Computed values

| Compound | Space group | Functional | Remark | Net moment [μB per formula unit] |
|---|---|---|---|---|
| monoclinic CrCo2Ni2 | C2/m | DFT-HSE06 | doubtful: the cell isn't fully relaxed; another spin order may be lower | 9.23 |
| monoclinic Li2CaSiO4 | Cm | DFT-PBEsol | - | 0.00 |
| orthorhombic Fe2W2MoO12 | Pbcn | r2SCANh | - | 0.00 |
| tetragonal Fe5Sn7 | I4mm | DFT-PBEsol | other calculations of this phase find no net moment | 6.69 |